{"compound": "La2NiN2", "space_group": "I4/mmm", "system": "neutral Ni vacancy, 25-atom cell", "method": "SG4", "N(E) within ~0.4 eV of EF [states/eV per atom]": 0.415}
{"compound": "Au8Ag3", "space_group": "C2/m", "method": "r2SCAN", "N(E) within ~0.4 eV of EF [states/eV per atom]": 0.253, "polycrystalline shear modulus in the Voigt-Reuss-Hill approximation [GPa]": 25.88, "Hill-averaged Young's modulus [GPa]": 73.08, "Poisson's ratio (Hill)": 0.412, "aggregate compressional wave velocity VP [km s⁻¹]": 3.245, "speed of sound (shear waves, polycrystal) [km s⁻¹]": 1.255}
{"compound": "NiGe", "space_group": "P2_13", "method": "OFR2", "N(E) within ~0.4 eV of EF [states/eV per atom]": 0.477}
{"compound": "SnGeSi", "space_group": "P-3m1", "system": "neutral V(Ge) center, 24 atoms per supercell", "method": "HSE06", "N(E) within ~0.4 eV of EF [states/eV per atom]": 0.245}
{"compound": "HfNiAuAl", "space_group": "P-3m1", "method": "PBEsol", "N(E) within ~0.4 eV of EF [states/eV per atom]": 0.450}
{"compound": "TaTi2Fe3As3", "space_group": "Amm2", "method": "LDA", "N(E) within ~0.4 eV of EF [states/eV per atom]": 0.853}
{"compound": "BiRu2AlO6", "space_group": "R3", "method": "AM05", "remark": "doubtful: the smearing may have much effect on the result", "N(E) within ~0.4 eV of EF [states/eV per atom]": 0.655, "spin polarisation near the Fermi level [%]": -21.86, "highest spin moment of any atom [Bohr magnetons]": 0.563}
{"compound": "Ir5In2Sn5", "space_group": "I4mm", "method": "PBEsol", "remark": "doubtful: the average over energy may be far from the value at the Fermi level itself, and can even change the other way", "N(E) within ~0.4 eV of EF [states/eV per atom]": 0.405}
{"compound": "LaCoBC", "space_group": "P4/nmm", "system": "neutral C(i) center, 32 atoms per supercell", "method": "HISS", "N(E) within ~0.4 eV of EF [states/eV per atom]": 0.162, "spin polarisation near the Fermi level [%]": 9.47, "total spin moment per cell [Bohr magnetons]": 9.966, "highest spin moment of any atom [Bohr magnetons]": 1.527}
{"compound": "Ni3Pt", "space_group": "I4/mmm", "method": "r2SCAN", "N(E) within ~0.4 eV of EF [states/eV per atom]": 1.114, "spin polarisation near the Fermi level [%]": -72.26, "highest spin moment of any atom [Bohr magnetons]": 0.868, "orbital magnetic moment of the most magnetic element [Bohr magnetons]": 0.036}
{"compound": "Ta5Ga6", "space_group": "Cmmm", "method": "WC", "N(E) within ~0.4 eV of EF [states/eV per atom]": 0.440}
{"compound": "CdHgSe2", "space_group": "Fd-3m", "method": "r2SCAN", "N(E) within ~0.4 eV of EF [states/eV per atom]": 0.377, "total-energy difference E − E(ordered P4/mmm) [meV atom⁻¹]": 17.38}
{"compound": "ScFe4Ga", "space_group": "F-43m", "system": "Nb(Sc) center, sublattice concentration 1/4", "method": "PBEsol", "N(E) within ~0.4 eV of EF [states/eV per atom]": 0.799, "spin polarisation near the Fermi level [%]": -6.32, "highest spin moment of any atom [Bohr magnetons]": 1.696}
{"compound": "PtSeTe", "space_group": "P3m1", "system": "neutral V(Se) center (site 2 of 4), 36 atoms per supercell", "method": "r2SCAN+SOC", "N(E) within ~0.4 eV of EF [states/eV per atom]": 0.373}
{"compound": "Nb5CrMn6", "space_group": "Immm", "method": "PBEsol", "N(E) within ~0.4 eV of EF [states/eV per atom]": 0.850}
{"compound": "Rh2NiAl3", "space_group": "P4/mmm", "system": "neutral V(Ni) center, 24 atoms per supercell", "method": "HSE12s", "N(E) within ~0.4 eV of EF [states/eV per atom]": 0.231}
{"compound": "MnIr2Co", "space_group": "P4/mmm", "method": "LDA", "N(E) within ~0.4 eV of EF [states/eV per atom]": 1.126, "spin polarisation near the Fermi level [%]": 34.47, "highest spin moment of any atom [Bohr magnetons]": 2.137, "MCA energy (positive for easy-axis anisotropy) [meV atom⁻¹]": -0.637, "magnetocrystalline anisotropy energy per unit volume (positive values favor an easy axis) [MJ/m³]": -8.209, "orbital magnetic moment of the most magnetic element [Bohr magnetons]": 0.049}
{"compound": "C15 ZrCo2", "space_group": "Fd-3m", "system": "W substituting for Zr, 1 in 8", "method": "SCAN", "N(E) within ~0.4 eV of EF [states/eV per atom]": 1.253}
{"compound": "LiNbIrAl", "space_group": "P-43m", "method": "PBEsol", "N(E) within ~0.4 eV of EF [states/eV per atom]": 0.379, "total-energy difference E − E(ordered F-43m) [meV atom⁻¹]": 311.4}
{"compound": "CaNiGa6", "space_group": "P4/mmm", "system": "Cd(Ga) center (5-fold site), sublattice concentration 1/24", "method": "HLE17", "remark": "doubtful: the average over energy may be far from the value at the Fermi level itself, and can even change the other way", "N(E) within ~0.4 eV of EF [states/eV per atom]": 0.287}
{"compound": "In2Ge2ScGaSe6", "space_group": "C2", "method": "PBEsol", "N(E) within ~0.4 eV of EF [states/eV per atom]": 0.278}
{"compound": "Gd2CoIr5Pt4", "space_group": "Immm", "method": "PBEsol", "N(E) within ~0.4 eV of EF [states/eV per atom]": 0.913, "spin polarisation near the Fermi level [%]": -15.81, "polycrystalline shear modulus in the Voigt-Reuss-Hill approximation [GPa]": 95.19, "Hill-averaged Young's modulus [GPa]": 250.5, "Γ-point frequency of the computational cell's topmost phonon branch [cm^-1]": 265.2, "highest spin moment of any atom [Bohr magnetons]": 6.939}
{"compound": "HfRh6Ge3P", "space_group": "P-6m2", "system": "Ga(Ge) center, sublattice concentration 1/9", "method": "r2SCAN+rVV10", "N(E) within ~0.4 eV of EF [states/eV per atom]": 0.435}
{"compound": "Zr2TiPt4Si4", "space_group": "Immm", "method": "HSE06", "N(E) within ~0.4 eV of EF [states/eV per atom]": 0.182, "ΔH_mix relative to Zr3Pt4Si4 (Immm) and Ti3Pt4Si4 (Immm) [meV atom⁻¹]": 39.30}
{"compound": "Ba3CaAu", "space_group": "R-3m", "system": "La(Ca) center, sublattice concentration 1/7", "method": "PBEsol", "remark": "doubtful: two programs disagree under PBEsol", "N(E) within ~0.4 eV of EF [states/eV per atom]": 1.422}
{"compound": "VPd2Zn", "space_group": "Fmmm", "method": "r2SCAN", "N(E) within ~0.4 eV of EF [states/eV per atom]": 0.665, "polycrystalline shear modulus in the Voigt-Reuss-Hill approximation [GPa]": 64.16, "Hill-averaged Young's modulus [GPa]": 169.3, "highest spin moment of any atom [Bohr magnetons]": 2.147, "Poisson's ratio (Hill)": 0.319, "aggregate compressional wave velocity VP [km s⁻¹]": 5.035}
{"compound": "SrCoCu2O4", "space_group": "P4/mmm", "method": "PBEsol", "N(E) within ~0.4 eV of EF [states/eV per atom]": 0.536, "spin polarisation near the Fermi level [%]": -71.47, "Γ-point frequency of the computational cell's topmost phonon branch [cm^-1]": 591.5, "highest spin moment of any atom [Bohr magnetons]": 1.278}
{"compound": "Sc8Zr2LiZn", "space_group": "I4/mmm", "method": "r2SCAN", "N(E) within ~0.4 eV of EF [states/eV per atom]": 1.276}
{"compound": "ScTlCu2O4", "space_group": "P-6m2", "system": "2 + 2 superlattice", "method": "mTASK", "N(E) within ~0.4 eV of EF [states/eV per atom]": 0.399}
{"compound": "BaSrAg2Zn2", "space_group": "P-3m1", "system": "neutral V(Ag) center, 24 atoms per supercell", "method": "optB88-vdW", "N(E) within ~0.4 eV of EF [states/eV per atom]": 0.676}
{"compound": "Cr3SnN", "space_group": "Pm-3m", "method": "HSE06", "N(E) within ~0.4 eV of EF [states/eV per atom]": 0.405, "highest spin moment of any atom [Bohr magnetons]": 2.721}
{"compound": "Ta2Co", "space_group": "I4/mcm", "system": "Zr(Ta) center, sublattice concentration 1/16", "method": "rev-vdW-DF2", "N(E) within ~0.4 eV of EF [states/eV per atom]": 0.935}